Computed values

Formula; Symmetry; Method; Result
monoclinic MgCd₅S₆; Cm; r²SCAN; cell volume (24 atoms) 597.6 Å³
SnGeSeTe; R3m; r²SCAN; "cell volume (hexagonal axes, 12 atoms) 337.9 Å³; volume per atom 28.16 Å³"
tetragonal Ag₈NbP₇N₁₆; P4̄; r²SCANh; "cell volume 366.4 Å³; number of atoms in the cell 32; volume per atom 11.45 Å³"
tetragonal Sc₄RhPd₃; P4/mmm; PBEsol; "cell volume 136.9 Å³; number of atoms in the cell 8"
In2SnTe5; P1; PBEsol; cell volume (8 atoms) 300.1 Å³
monoclinic Sr₄Mg₈In₃Ga₃Al₂N₁₆; Cm; r²SCAN; cell volume (72 atoms) 972.0 Å³
L12 WCo₃; -; PBE; "cell volume 46.60 Å³; number of formula units Z 1; volume per atom 11.65 Å³"
cinnabar-type mercuric telluride; -; LDA; "cell volume 171.2 Å³; number of formula units Z 3"
orthorhombic BaPbSn₂O₆; Pmm2; PBE; cell volume (10 atoms) 143.8 Å³
tetragonal In₂SnTe; I4̄2d; HSE06+D3; cell volume (Z = 4) 554.4 Å³
HfPtS4; P2/m; PBE+D3(BJ); "cell volume 118.5 Å³; number of atoms in the cell 6; volume per atom 19.74 Å³"
orthorhombic Ca₂Cu₃O₅; Immm; CHGNet 0.3.0 (machine-learned potential); "cell volume 231.0 Å³; number of formula units Z 2"